Calculated properties

* tetragonal Ba2Cu2SeSF2 (P4mm, tetragonal): r2SCAN shifted to the HSE06 gap long-wavelength limit of the optical refractive index n_∞ 2.26, high-frequency dielectric constant 5.11, index of refraction n for 589 nm light 2.39, long-wavelength birefringence 0.133, birefringence at a wavelength of 589 nm 0.189, absorption threshold for vertical transitions at α = 1 μm⁻¹ 2.88 eV
* Co2InAlO6 (R3), no spin: r2SCAN+U heat of formation -1.9 eV atom⁻¹
* orthorhombic Li2Mn3Cl8 (Cmce, orthorhombic): r2SCAN+U volume 22 Å^3/atom
* tetragonal CrCoPd6 (P4/mmm, tetragonal): DFT-PBEsol (remark: not the ground state) transverse elastic wave velocity in the polycrystal 2.598 km/s, θ_D from the mean sound velocity 360.0 K